Calculated properties

r2SCAN gives the cubic Fe2CoGe (100) surface (space group F-43m, #216) (top layer a half layer of FeGe, then FeCo) a tensile surface stress averaged over directions of 3.3 N/m.